We ran r2SCAN+U on YFeSc2O6 (space group Pnma) and found that its volume of the unit cell is 516.0 Å³ and its number of formula units Z is 4.
When MgSn4Te5 (space group R-3m) is calculated with r2SCAN+rVV10, the volume of the conventional unit cell (hexagonal axes, 30 atoms) is 921.3 Å³.
We ran PBEsol on FeCoZn (space group P3m1) and found that its cell volume is 67.86 Å³ and its number of formula units Z is 2.
We ran PBEsol on hcp metallic rhodium and found that its unit cell volume (2 atoms) is 27.08 Å³ and its volume per atom is 13.54 Å³.